crystal & symmetry & functional & formation energy [eV per atom] \\
\hline
IrLaZn & No. 187 & r2SCAN & -0.61 \\